[r2SCAN+rVV10] PtSe2 (space group P63mc, No. 186): net spin moment = 0.00 μB/atom
[r2SCAN+rVV10] monoclinic SnK2Br6: net spin moment = 0.00 μB/atom
[r2SCAN] Re2TiO6 (space group C2/m, No. 12): net spin moment = 0.00 μB/atom
[r2SCAN+rVV10] Sn2Ge5Te2I10 (space group P-3m1): net spin moment = 0.00 μB/atom
[r2SCAN] CaMgZr2N4 (space group R3m): net spin moment = 0.00 μB/atom
[r2SCAN+D4] Sb2Te3 (space group Cmcm): net spin moment = 0.00 μB/atom
[r2SCAN] IrLi3H4 (space group Cmcm, No. 63): net spin moment = 0.00 μB/atom
[r2SCAN+rVV10] CuI (space group F-43m, No. 216): net spin moment = 0.00 μB/atom